| crystal | space group | method | remark | ΔE_f [eV/atom] | lab value |
|---|---|---|---|---|---|
| ZrBr4 | C2/c, #15 | r²SCAN+rVV10 | - | -1.6 | ZrBr4 (cubic, Pa-3): formation enthalpy -759.8 kJ/mol (298 K) |
| BaAl2PtAu | I4mm | optB88-vdW | - | -0.9 | - |
| NiGe2 | Pnnm, #58 | RPA@r²SCAN | - | -0.1 | - |
| BaSr3Ir | Pmn21 | r²SCAN+rVV10 | - | -0.1 | - |
| FeOCl | Pmmn, #59 | PBE+U | - | -1.4 | formation enthalpy -408.4 kJ/mol, or -1.411 eV/atom (rhombic, 298 K) |
| K3LiIrO4 | C2/c, #15 | DFT-r2SCAN | - | -1.5 | - |
| SrCa2In2N4 | P-3m1, #164 | DFT-r2SCAN | - | -0.5 | - |
| Pb2W2S3Se5 | P3m1, #156 | r²SCAN+rVV10 | - | -0.1 | - |
| Zr4CoPt | P4/mcc, #124 | DFT-r2SCAN | - | -0.5 | - |
| Sr3Ag2Sn3 | Cmcm | DFT-r2SCAN | - | -0.6 | - |
| CuScW2O8 | C2/c, #15 | DFT-PBEsol | - | -2.3 | - |
| pyroxene SrCoGe2O6 | - | r²SCAN+U | - | -2.2 | - |
| La3AlVSe7 | P63, #173 | r²SCAN+rVV10 | - | -1.9 | - |
| AuPS2 | Cm | PET-MAD-S 1.6+D3(BJ) (machine-learned potential) | - | -0.2 | - |
| Bi2In2S5O | P1 | DFT-PBEsol | - | -0.6 | - |
| ZrTiW2C3 | Cm | DFT-PBEsol | - | -0.6 | - |
| Li2PbNiO4 | Imma | r²SCAN+U | - | -1.5 | - |
| TiAuB | P-3m1, #164 | DFT (LDA) | doubtful: it includes the strain energy of another functional's geometry | -0.7 | - |
| Bi2F7 | P21/m | r²SCAN+rVV10 | - | -2.4 | - |
| SrVOF5 | Pbcm, #57 | DFT-r2SCAN | - | -3.4 | - |
| Y3SbTe2 | Immm, #71 | DFT (LDA) | - | -1.4 | - |
| Nb2SnC MAX phase | - | LAK | - | -0.4 | - |
| NiSbTe | P3m1 | BEEF-vdW | - | -0.2 | - |
| NaSr2LaTe4 | P2/m, #10 | MS0 | - | -1.7 | - |
| DySBr | Pmmn, #59 | r²SCAN+rVV10 | - | -2.3 | - |
| wolframite-type ScTaO4 | P2/c | DFT-r2SCAN | - | -3.5 | - |
| Cd2Be2S3Se | Amm2, #38 | mBEEF | - | -0.8 | - |
| Pb4Hg2Se4TeS | Cm, #8 | optB88-vdW | - | -0.3 | - |
| Ta2NbB6 | P6/mmm | DFT-r2SCAN | - | -0.7 | - |
| MgPtNpO6 | P-31c, #163 | DFT-r2SCAN | - | -2.2 | - |
| Ca3Fe6Sn2O16 | Pm, #6 | r²SCAN+U | - | -2.1 | - |
| LuCu2O4 | I41/a | vdW-DF2 | doubtful: it includes the strain energy of another functional's geometry | -1.8 | - |